According to DFT-r2SCAN, the scandium gallium arsenide Sc5Ga2As2 (Cmce, no. 64) has a Curie temperature of 49 K, a mean field temperature of 60 K, a Curie Weiss temperature of 60 K and a magnon bandwidth of 233 meV.

At the r²SCAN+U level, Cr3MnO24P6 (P1, no. 1) shows a Curie temperature of 202 K, a mean field temperature of 308 K, a Curie Weiss temperature of 180 K, a magnon bandwidth of 232 meV, a spin wave stiffness of 289 meV Å² and an exchange stiffness of 2.0 pJ/m.

At the DFT-r2SCAN level, the copper nickel sulfide CuNi6S8 (R-3, no. 148) shows a Curie temperature of 83 K, a mean field temperature of 100 K, a Curie Weiss temperature of 100 K and a magnon bandwidth of 197 meV.

At the DFT-r2SCAN level, V3W3Al2 (R32) shows a Curie temperature of 36 K, a mean field temperature of 41 K, a Curie Weiss temperature of 41 K and a magnon bandwidth of 124 meV.

At the r²SCAN+U+rVV10 level, the cesium nickel manganese bromide Cs2NiMnBr6 (R-3m, no. 166) shows a Curie temperature of 137 K, a mean field temperature of 276 K, a Curie Weiss temperature of -160 K, a magnon bandwidth of 103 meV, a spin wave stiffness of 209 meV Å² and an exchange stiffness of 0.83 pJ/m.

According to DFT-r2SCAN, the molybdenum chromium carbide Mo2Cr3C2 (C2/m, no. 12) has a Curie temperature of 68 K, a mean field temperature of 85 K, a Curie Weiss temperature of 85 K and a magnon bandwidth of 112 meV.

According to DFT-r2SCAN, Gd2TiMoO8 (I-4) has a Curie temperature of 2.2 K, a mean field temperature of 3.4 K, a Curie Weiss temperature of -3.8 K and a magnon bandwidth of 0.26 meV.

According to DFT-r2SCAN, TiNi4Pt3 intermetallic (I4/mmm, no. 139) has a Curie temperature of 33 K, a mean field temperature of 43 K and a magnon bandwidth of 257 meV.